First-principles data

Within DFT (r2SCAN), BaCu3F9 (Amm2, No. 38) is found to have an average Bader charge of Ba of 1.77 e, an average Bader charge of Cu of 1.56 e and an average Bader charge of F of -0.72 e.
Rb2NaGaBi2 (Ibam, No. 72) was studied in r2SCAN+rVV10, where its average Bader charge of Rb equals 0.72 e, its average Bader charge of Na equals 0.78 e, its average Bader charge of Ga equals 0.20 e and its average Bader charge of Bi equals -1.20 e.
Within r2SCAN+rVV10, TlMg2In2Cl7 (C2/m, No. 12) is found to have an average Bader charge of Tl of 0.80 e, an average Bader charge of Mg of 1.74 e, an average Bader charge of In of 0.81 e and an average Bader charge of Cl of -0.84 e.
C16H18NO3P (P-1, No. 2) was studied in r2SCAN+rVV10, where its average Bader charge of C equals 0.06 e, its average Bader charge of H equals 0.07 e, its average Bader charge of P equals 3.80 e, its average Bader charge of O equals -1.45 e and its average Bader charge of N equals -1.64 e.
Within DFT (r2SCAN), LaAgTa2O7 (I-4m2, No. 119) is found to have an average Bader charge of Ag of 0.73 e, an average Bader charge of La of 2.20 e, an average Bader charge of Ta of 2.98 e and an average Bader charge of O of -1.27 e.
LaAgSn (Pnma, No. 62) was studied in DFT (r2SCAN), where its average Bader charge of La equals 1.49 e, its average Bader charge of Ag equals -0.61 e and its average Bader charge of Sn equals -0.87 e.
MgAgSb (F-43m, No. 216) was studied in r2SCAN+rVV10, where its average Bader charge of Mg equals 1.61 e, its average Bader charge of Ag equals -0.86 e and its average Bader charge of Sb equals -0.75 e.
Within DFT (r2SCAN), Sr7Ge6 (Pnma) is found to have an average Bader charge of Sr of 1.32 e and an average Bader charge of Ge of -1.53 e.
Within r2SCAN+rVV10, K2Sm2USe6 (C2/m, No. 12) is found to have an average Bader charge of K of 0.82 e, an average Bader charge of Sm of 1.87 e, an average Bader charge of U of 2.01 e and an average Bader charge of Se of -1.23 e.
Within DFT (r2SCAN), ScNi2Si2 (P4/nmm, No. 129) is found to have an average Bader charge of Sc of 1.64 e, an average Bader charge of Ni of -0.95 e and an average Bader charge of Si of 0.13 e.
Within DFT (r2SCAN), Sc10Al3Sb3 (P-62m, No. 189) is found to have an average Bader charge of Sc of 1.26 e, an average Bader charge of Al of -2.14 e and an average Bader charge of Sb of -2.06 e.
Within DFT (r2SCAN), AuCr4S8 (F-43m, No. 216) is found to have an average Bader charge of Au of 0.34 e, an average Bader charge of Cr of 1.39 e and an average Bader charge of S of -0.74 e.
KBe2CrF8 (R-3, No. 148) was studied in r2SCAN+U, where its average Bader charge of K equals 0.92 e, its average Bader charge of Be equals 1.78 e, its average Bader charge of Cr equals 2.11 e and its average Bader charge of F equals -0.82 e.
Ca6Pd3Cu (P2_1/m, No. 11) was studied in DFT (r2SCAN), where its average Bader charge of Ca equals 1.26 e, its average Bader charge of Pd equals -2.00 e and its average Bader charge of Cu equals -1.52 e.
Within DFT (r2SCAN), Sr2NbO4 (I4/mmm, No. 139) is found to have an average Bader charge of Sr of 1.59 e, an average Bader charge of Nb of 2.46 e and an average Bader charge of O of -1.41 e.
Within DFT (r2SCAN), YScSn (P4/nmm, No. 129) is found to have an average Bader charge of Y of 1.31 e, an average Bader charge of Sc of 1.10 e and an average Bader charge of Sn of -2.41 e.
(NH4)2HgCl4·H2O (Pbam, No. 55) was studied in r2SCAN+rVV10, where its average Bader charge of N equals -1.16 e, its average Bader charge of H equals 0.52 e, its average Bader charge of Hg equals 0.91 e, its average Bader charge of O equals -1.24 e and its average Bader charge of Cl equals -0.63 e.
Cu2AgAu2Zn2 (C2/m, No. 12) was studied in DFT (r2SCAN), where its average Bader charge of Cu equals 0.09 e, its average Bader charge of Ag equals 0.06 e, its average Bader charge of Au equals -0.54 e and its average Bader charge of Zn equals 0.42 e.
NaYTeS (R3m, No. 160) was studied in r2SCAN+rVV10, where its average Bader charge of Na equals 0.86 e, its average Bader charge of Y equals 1.94 e, its average Bader charge of Te equals -1.33 e and its average Bader charge of S equals -1.48 e.
Within DFT (r2SCAN), Pd9Al2Te (P4/mmm) is found to have an average Bader charge of Pd of -0.42 e, an average Bader charge of Al of 1.72 e and an average Bader charge of Te of 0.37 e.
Within DFT (r2SCAN), CaRhGa5 (P4/mmm, No. 123) is found to have an average Bader charge of Ca of 1.25 e, an average Bader charge of Rh of -1.07 e and an average Bader charge of Ga of -0.04 e.
Within r2SCAN+U, BaLaBiCuO5 (P4mm, No. 99) is found to have an average Bader charge of Ba of 1.55 e, an average Bader charge of La of 2.15 e, an average Bader charge of Bi of 1.81 e, an average Bader charge of Cu of 1.07 e and an average Bader charge of O of -1.32 e.
Within r2SCAN+rVV10, C13H18N2O4 (P-1, No. 2) is found to have an average Bader charge of C of 0.23 e, an average Bader charge of H of 0.27 e, an average Bader charge of O of -1.27 e and an average Bader charge of N of -1.37 e.
HfTaTe4 (P2/m, No. 10) was studied in r2SCAN+rVV10, where its average Bader charge of Hf equals 1.72 e, its average Bader charge of Ta equals 1.38 e and its average Bader charge of Te equals -0.78 e.
Ba2In5Ge3 (P-4m2, No. 115) was studied in DFT (r2SCAN), where its average Bader charge of Ba equals 1.27 e, its average Bader charge of In equals -0.20 e and its average Bader charge of Ge equals -0.52 e.
Within DFT (r2SCAN), Hf4C2SbTe (P-6m2, No. 187) is found to have an average Bader charge of Hf of 1.72 e, an average Bader charge of C of -2.28 e, an average Bader charge of Sb of -1.15 e and an average Bader charge of Te of -1.17 e.
Within r2SCAN+rVV10, Sr5InSe6 (C2/m) is found to have an average Bader charge of Sr of 1.50 e, an average Bader charge of In of 0.91 e and an average Bader charge of Se of -1.40 e.
Within r2SCAN+rVV10, BiPd2F8 (C2/m, No. 12) is found to have an average Bader charge of Bi of 2.34 e, an average Bader charge of Pd of 1.41 e and an average Bader charge of F of -0.64 e.
Within DFT (r2SCAN), LaRu3Si7 (R-3c, No. 167) is found to have an average Bader charge of La of 1.47 e, an average Bader charge of Ru of -0.95 e and an average Bader charge of Si of 0.20 e.
SrPd4Zn6 (P-6m2, No. 187) was studied in DFT (r2SCAN), where its average Bader charge of Sr equals 1.41 e, its average Bader charge of Pd equals -0.77 e and its average Bader charge of Zn equals 0.28 e.
Within DFT (r2SCAN), Ba2Mg3Ge4 (C2/m, No. 12) is found to have an average Bader charge of Ba of 1.20 e, an average Bader charge of Mg of 1.48 e and an average Bader charge of Ge of -1.71 e.
Mg2NiIn2 (I4_1/amd, No. 141) was studied in DFT (r2SCAN), where its average Bader charge of Mg equals 1.46 e, its average Bader charge of Ni equals -1.29 e and its average Bader charge of In equals -0.82 e.